Computed values

- monoclinic NaPr2S2O8F3 in C2/c, #15: DFT-r2SCAN single-crystal elastic constant C44 48.6 GPa, single-crystal elastic constant C55 54.2 GPa, single-crystal elastic constant C66 36.2 GPa, single-crystal elastic constant C15 -5.3 GPa, single-crystal elastic constant C25 0.9 GPa, single-crystal elastic constant C35 4.3 GPa
- tetragonal In4Mg9 in I4/m, #87: DFT-r2SCAN single-crystal elastic constant C16 -2.1 GPa
- orthorhombic ordered Ta0.5Nb0.5Pd2 in Pmmm, #47: DFT-r2SCAN single-crystal elastic constant C44 125 GPa, single-crystal elastic constant C55 56.2 GPa, single-crystal elastic constant C66 119 GPa
- RbTlSiS3 in C2/m: r2SCAN+rVV10 single-crystal elastic constant C44 7.9 GPa, single-crystal elastic constant C55 13.2 GPa, single-crystal elastic constant C66 1.7 GPa, single-crystal elastic constant C15 7.3 GPa, single-crystal elastic constant C25 0.8 GPa, single-crystal elastic constant C35 -3.7 GPa
- monoclinic In3AuSr2 in Cm, #8: DFT-r2SCAN single-crystal elastic constant C46 7.2 GPa
- orthorhombic ordered Ba0.5Ca0.5Ga2 in Immm, #71: DFT-r2SCAN single-crystal elastic constant C44 25.8 GPa, single-crystal elastic constant C55 21.5 GPa, single-crystal elastic constant C66 40.6 GPa
- monoclinic GaNi6Fe2 in C2/m, #12: DFT-r2SCAN single-crystal elastic constant C44 125 GPa, single-crystal elastic constant C55 71.2 GPa, single-crystal elastic constant C66 126 GPa, single-crystal elastic constant C15 36.9 GPa, single-crystal elastic constant C25 -11.0 GPa, single-crystal elastic constant C35 -35.5 GPa
- C12H12O2 in P21/c: r2SCAN+rVV10 single-crystal elastic constant C44 13.8 GPa, single-crystal elastic constant C55 5.8 GPa, single-crystal elastic constant C66 7.1 GPa, single-crystal elastic constant C15 4.5 GPa, single-crystal elastic constant C25 -2.3 GPa, single-crystal elastic constant C35 1.2 GPa